Simulation summary

compound & symmetry & theory & result \\
\hline
Co5Pt intermetallic & No. 8 & r2SCAN & states at the Fermi level per eV per atom of its element (Co 3d) 0.74; states at the Fermi level per eV per atom of its element (Pt 5d) 0.29 \\
chromium rhodium oxide (CrRhO4) & No. 65 & r²SCAN+U & states at the Fermi level per eV per atom of its element (Cr 3d) 0.23; states at the Fermi level per eV per atom of its element (Rh 4d) 0.31; states at the Fermi level per eV per atom of its element (O 2p) 0.15 \\
Sn4AsTeSe2 & No. 10 & r²SCAN+rVV10 & states at the Fermi level per eV per atom of its element (Se 4p) 0.29 \\
V5Pt4Ga & P4/mmm & r2SCAN & states at the Fermi level per eV per atom of its element (V 3d) 0.92; states at the Fermi level per eV per atom of its element (Pt 5d) 0.19; states at the Fermi level per eV per atom of its element (Ga 4s) 0.016; states at the Fermi level per eV per atom of its element (Ga 4p) 0.091 \\